DFT results

Cd4MgSTe4 (P1) was studied in r²SCAN, where its volume of the unit cell (10 atoms) equals 326.2 Å³.
LaCoSi3 (I4mm) was studied in GGA-PBEsol, where its volume of the conventional unit cell (10 atoms) equals 163.8 Å³ and its volume per atom equals 16.38 Å³.
Within r²SCAN, BaAu2 (P6/mmm) is found to have a conventional cell volume (Z = 1) of 85.11 Å³.
Within r²SCAN, Ba2SrTi3O9 (Cmmm) is found to have a volume of the unit cell (30 atoms) of 375.4 Å³.
Within GGA-PBEsol, V6WSi (Pm-3) is found to have a unit-cell volume of 105.7 Å³ and a number of atoms in the cell of 8.
Within r²SCAN, TaIrGe (P-62m) is found to have a conventional cell volume (Z = 3) of 139.7 Å³ and a volume per atom of 15.52 Å³.
ScAlO3 (C2/m) was studied in GGA-PBEsol, where its volume of the unit cell (Z = 4) equals 207.0 Å³ and its volume per atom equals 10.35 Å³.
ZB InP was studied in PBE+D3(BJ), where its unit-cell volume equals 204.6 Å³, its number of atoms in the cell equals 8 and its volume per atom equals 25.58 Å³.
Within AM05, Sc2FeAl4Sn2 (I4/mmm) is found to have a conventional cell volume (18 atoms) of 335.0 Å³.
Within r²SCAN, C15 CaPt2 is found to have a unit-cell volume of 447.4 Å³ and a number of atoms in the cell of 24.
Within EAM (force field), Zr2Fe3Ni (R-3m) (remark: not the ground state) is found to have a volume of the conventional unit cell (hexagonal axes) of 245.3 Å³ and a number of formula units Z of 3.
Within r²SCAN, Zr3RhIr2Sn3 (P-62m) is found to have a cell volume of 172.2 Å³ and a number of formula units Z of 1.
Within HSE, Pd3Al (Pm-3m) is found to have a cell volume V (4 atoms) of 58.20 Å³.
Within PBE+U, CoZnSnO4 (Imma) is found to have a unit cell volume (Z = 4) of 336.3 Å³ and a volume per atom of 12.01 Å³.
HP-clinoenstatite MgSiO3 was studied in r²SCAN, where its unit cell volume equals 402.0 Å³ and its number of formula units Z equals 8.
SrGeO2 (Pbcm) was studied in r²SCAN, where its cell volume V equals 261.6 Å³ and its number of formula units Z equals 4.